DFT results

formula  space group  method  result
francium thallium indium bromide Fr₂TlInBr₆  Fm3̄m, No. 225  r²SCAN+rVV10  unit cell volume 1532 Å³; number of atoms in the cell 40
Al₄PSbAs₂  Cm, No. 8  GFN1-xTB (tight binding)  unit cell volume 357.1 Å³; number of formula units Z 2
SrAsF  Cmcm, No. 63  r2SCAN  unit cell volume 248.5 Å³; number of atoms in the cell 12; volume per atom 20.70 Å³
SnHgSTe  I4̄m2, No. 119  r²SCAN+rVV10  unit cell volume (Z = 4) 416.3 Å³
ordered Cd₀.₂Zn₀.₈Se  I4̄m2, No. 119  r2SCAN  unit cell volume (20 atoms) 477.2 Å³
Ca₂Pd₃Ga₄Al intermetallic  P4̄m2, No. 115  r2SCAN  unit cell volume (10 atoms) 188.9 Å³
KPt2Sn  Pmmn  r2SCAN  unit cell volume 196.2 Å³; number of atoms in the cell 8; volume per atom 24.52 Å³
CdRh₂In intermetallic  Fm3̄m, No. 225  MACE-MPA-0 (machine-learned potential)  unit cell volume (16 atoms) 270.9 Å³